According to DFT-LDA, YScMn2O6 in P-3m1 (remark: another spin order may be lower) has a magnetic moment of 7.54 μB per formula unit.

At the r²SCAN+rVV10 level, scandium vanadium silicide (ScVSi) in Immm, No. 71 shows a net magnetic moment of 0.3 μB/formula unit.